* cubic SrCsF3 in Pm-3m: PBE+D4 conventional cell volume (5 atoms) 112.8 Å³, volume per atom 22.57 Å³
* AuTa3O8 in P-1: DFT-r2SCAN unit cell volume (24 atoms) 338.9 Å³, volume per atom 14.12 Å³
* tetragonal InNiMg5 in P4/mmm: TPSS conventional cell volume 143.7 Å³, number of formula units Z 1
* orthorhombic ScNi in Cmcm: AM05 conventional cell volume (Z = 4) 127.6 Å³
* anatase HfO2: PET-OMat-S+D3(BJ) (machine-learned potential) volume of the conventional unit cell (12 atoms) 167.7 Å³
* GaAlI4 in P212121: DFT-r2SCAN unit cell volume 1054 Å³, number of formula units Z 4
* rhombohedral HfMgN2 in R-3m: TM cell volume (hexagonal axes, Z = 3) 132.9 Å³
* trigonal MoW2HfN4 in P3m1: PET-MAD-S 1.6 (machine-learned potential) cell volume 83.54 Å³, number of formula units Z 1
* tetragonal SnCu3Pd4 in P4/mmm: DFT-r2SCAN unit-cell volume 114.1 Å³, number of atoms in the cell 8
* monoclinic Pt4GeSi3 in Pm: DFT-PBEsol volume of the unit cell 121.8 Å³, number of formula units Z 1, volume per atom 15.22 Å³
* hcp CrH: PBE+D3 unit-cell volume 26.08 Å³, number of atoms in the cell 4, volume per atom 6.520 Å³
* hexagonal NbKO2 in P63/mmc: DFT-HSE06 volume of the unit cell 100.2 Å³, number of formula units Z 2
* trigonal AlNO4 in P3121: DFT-PBE volume of the unit cell 184.4 Å³, number of formula units Z 3
* monoclinic Zn2CdMgSeS3 in Cm: DFT (LDA) volume of the unit cell (16 atoms) 347.8 Å³
* Fr2Sn3Te5 in C2/m: r2SCAN+rVV10 volume of the conventional unit cell (20 atoms) 840.6 Å³
* tetragonal Na2SeCl2Br4 in I4/m: DFT-HSE06 cell volume V (18 atoms) 523.2 Å³, volume per atom 29.07 Å³